Calculated properties

formula & space group & method & result \\
\hline
CsKZn2Sb2 & C2/m & PBEsol & cell volume V 394.7 Å³; number of formula units Z 2; volume per atom 32.89 Å³ \\
hexagonal AlNb$_{3}$O$_{6}$ & P6$_{3}$/mcm & PBEsol & cell volume V 216.0 Å³; number of formula units Z 2 \\